Within r2SCAN+rVV10, ReMoO6 in P4/mnc, #128 (remark: doubtful: the cells may differ in a second way, such as a distortion that only some of them made, so their differences needn't come from the stated change) is found to have a volume of the unit cell (Z = 2) of 212.9 Å³.
Within PET-OMat-S (machine-learned potential), Be2Cd2SeTe3 in Amm2, #38 is found to have a unit cell volume of 438.9 Å³ and a number of formula units Z of 2.
CaAgBi in P63mc, #186 was studied in DFT-LDA, where its unit cell volume (Z = 2) equals 149.1 Å³ and its volume per atom equals 24.84 Å³.
Within r2SCAN, at 300 K with vibrations, zinc-blende boron nitride is found to have a volume of the unit cell of 47.60 Å³ and a number of formula units Z of 4.
rock-salt BaTe in Fm-3m was studied in RPBE, where its unit cell volume (8 atoms) equals 368.4 Å³.
LaFeN3 in P-1 was studied in r²SCAN, where its unit cell volume (10 atoms) equals 132.4 Å³.
Within r²SCAN, In3AlAs2Sb2 in P3m1 is found to have a conventional cell volume of 242.2 Å³ and a number of formula units Z of 1.
Within HISS, ZrAg4 in I4/m is found to have a unit cell volume of 181.4 Å³ and a number of formula units Z of 2.